Q: What does r2SCAN give for PtCa6Ba2 (space group Fm-3m, no. 225)?
A: The ρ is 3.00 g/cc.

Task: estimate the r2SCAN result for GaPt3Mg2Ce3 (space group Amm2, no. 38).
Answer: degree of transport spin polarisation -47 %

Task: estimate the GW (G0W0 from HSE06) result for GaIn3P2As2 (space group Amm2, no. 38) (sheared by +1.12% between the [100] and [010] axes).
Answer: computed direct gap E_g,dir 0.966 eV

Q: What does r2SCAN give for ZrCrSi (space group P4/nmm)?
A: The CIE L* is 77, the a* value is -3, the b* value is 8 and the C* value in CIELAB color space is 8.

Q: What does r2SCAN give for Al3MnLa3Si2 (space group P-62m, no. 189)?
A: The elastic modulus c11 is 106 GPa, the elastic modulus c12 is 41.1 GPa, the elastic modulus c13 is 54.4 GPa, the elastic modulus c33 is 149 GPa and the elastic modulus c44 is 79.5 GPa.

Task: estimate the r2SCAN result for YMgSn2 (space group P4/mmm).
Answer: plasma energy ħω_p 6.55 eV, Fermi velocity v_F (rms) 9.09 ×10⁵ m/s, ρλ 11.3 ×10⁻¹⁶ Ω m², lowest plasma frequency ω_p 5.59 eV, largest principal plasma frequency 6.99 eV and resistivity–mean free path product along the best axis 10.2 ×10⁻¹⁶ Ω m²

Q: What does TPSS give for Zr4Hf3CN6 (space group P1, no. 1)?
A: The electronic DOS in a window of about ±0.4 eV centered on the Fermi energy is 0.294 states/eV per atom.

Q: What does r2SCAN + SOC give for n-type conduction in TiHfS6 (space group Pm, no. 6) (remark: The undoped crystal's own electrons and holes change the coefficient by 10 μV/K or more up to 10¹⁹ per cm³ at 900 K, and the second set's often at heavier doping and lower temperature too. Those values hang on the gap, and on giving electrons and holes the same relaxation time. r2SCAN usually makes a gap too narrow. HSE06 gives these bands a gap of 1.46 eV)?
A: The Seebeck coefficient S at T = 600 K and doping concentration 1e+18 cm⁻³ is -634 uV/K, the Seebeck coefficient S at T = 600 K and doping concentration 1e+19 cm⁻³ is -440 uV/K, the Seebeck coefficient S at T = 600 K and doping concentration 1e+20 cm⁻³ is -246 uV/K and the Seebeck coefficient S at T = 600 K and doping concentration 1e+21 cm⁻³ is -79 uV/K.

Task: estimate the EAM (force field) result for Ag2Pt5Pd (space group Immm, no. 71) ([001] axis strained uniaxially by +1.6%).
Answer: volume 15.1 Å^3/atom

Q: What does r2SCAN+rVV10 give for UCa2K2Se6 (space group C2/m, no. 12)?
A: The centre of gravity of the occupied Se 4p states with respect to the top of the valence band is -1.30 eV.

Q: What does a dielectric-dependent hybrid + SOC give for the junction between La0.5Y0.5Al0.75Sc0.25O3 and lead titanate, (001) orientation, at the in-plane lattice constant of SrTiO3?
A: The valence band offset of La0.5Y0.5Al0.75Sc0.25O3 with respect to PbTiO3 is -1.333 eV, the computed band gap E_g of La0.5Y0.5Al0.75Sc0.25O3 is 6.891 eV and the computed band gap E_g of PbTiO3 is 2.410 eV.

Task: estimate the r2SCAN with HSE06 band edges result for K on Ba's site in BaAs2O6 (space group C2/c) (remark: further charges may be stable).
Answer: trap level E_t − E_v (-/0) 1.39 eV and trap depth E_c − E_t (-/0) 3.61 eV

Task: estimate the r2SCAN+rVV10 result for SnCu3BiS4 (space group P1, no. 1).
Answer: enthalpy of formation -0.36 eV/atom

Task: estimate the HSE06 result for Ca_Hf-Si_Hf in baddeleyite-type HfO2 (remark: some electrons of Ca_Hf–Si_Hf(-3) may be the host's own; some electrons of Ca_Hf–Si_Hf(-4) may be the host's own; Ca_Hf–Si_Hf(-4) may not be converged).
Answer: trap level E_t − E_v (4-/3-) 5.55 eV and trap depth E_c − E_t (4-/3-) 0.14 eV

Q: What does optB86b-vdW give for rock-salt CaSe?
A: The computed smallest valence-to-conduction band separation at the same k-point is 2.95 eV.
Experimentally, CaSe (Fm-3m) has a smallest direct gap of 4.9 eV (NaCl structure, 2 K, at X).

Task: estimate the r2SCAN+D4 result for rhombohedral B4C.
Answer: C33 554 GPa, C44 156 GPa and C66 206 GPa

Q: What does r2SCAN+U+rVV10 give for CoK3Br6 (space group P2_1/c, no. 14)?
A: The mean atoms-in-molecules (AIM) charge on K is 0.85 e, the mean atoms-in-molecules (AIM) charge on Co is 1.27 e and the mean atoms-in-molecules (AIM) charge on Br is -0.63 e.

Task: estimate the r2SCAN result for Rh3BaGeB (space group Cmcm, no. 63).
Answer: interband imaginary permittivity ε″ at 3 eV 11 and interband imaginary permittivity ε″ at 5 eV 6.1

Task: estimate the PBEsol result for Al5P2AsSb2 (space group R3m, no. 160) (-3% biaxial strain in (0001), no Poisson relaxation).
Answer: min. optical phonon freq. at Γ (imag. as negative) 33.20 1/cm

Task: estimate the r2SCAN+U result for Ba4Mn3ScO12 (space group R-3m) (at 300 K).
Answer: third-order force as a percentage of the second-order force for classical thermal displacements 17, four-phonon percentage of the total scattering rate of heat-carrying phonons 5 and wave-like tunneling share of κ_L in percent 7

Task: estimate the r2SCAN result for MnTi3 (space group P4/mmm, no. 123).
Answer: maximum spin moment within an atomic sphere 0.80 μ_B

Q: What does MACE-MPA-0 (machine-learned potential) give for Sc2O3 (space group P6_3/mmc, no. 194)?
A: The min. optical phonon freq. at Γ (imag. as negative) is 97.48 1/cm.

Task: estimate the HSE06 result for IrRbIO6 (space group P312, no. 149).
Answer: computed smallest valence-to-conduction band separation at the same k-point 1.66 eV

Task: estimate the r2SCAN result for Sc2Ru2Ga (space group Immm).
Answer: plasma energy ħω_p 3.90 eV, Fermi velocity v_F (rms) 4.24 ×10⁵ m/s, ρλ 14.9 ×10⁻¹⁶ Ω m², lowest plasma frequency ω_p 3.26 eV, largest principal plasma frequency 4.33 eV and resistivity–mean free path product along the best axis 13.6 ×10⁻¹⁶ Ω m²